With r2SCAN shifted to the HSE06 gap, we obtain for RhAc₂K₂O₇ (space group No. 167) a static index of refraction (electronic only) of 2.59, a high-frequency dielectric constant of 6.72, a n(589 nm) of 2.73, a double refraction at long wavelengths of 0.175, a refractive-index anisotropy at 589 nm of 0.644 and an optical absorption edge at 1 μm⁻¹ (direct transitions only) of 1.30 eV.